{"formula": "Tl2CdSiTe4", "sg": "I-42m, #121", "case": "temperature: 600, bands: hse06, carriers: electrons, doping: 19", "xc": "AMSET without the carriers' screening of phonons (r2SCAN's bands fitted to HSE06's, with spin-orbit coupling)", "μe (AMSET, 600 K) [cm² V⁻¹ s⁻¹]": 13, "μe (AMSET, 600 K, second-best axis) [cm² V⁻¹ s⁻¹]": 13, "fraction of electron scattering due to polar phonons in the pure crystal at 600 K [%]": 96, "electron POP scattering rate at 600 K (undoped crystal) [per ps]": 214.4, "μn from AMSET at 600 K and 10¹⁹ electrons/cm³ [cm² V⁻¹ s⁻¹]": 13, "AMSET n-type conductivity at 600 K for n = 10¹⁹ cm⁻³ [S/cm]": 20}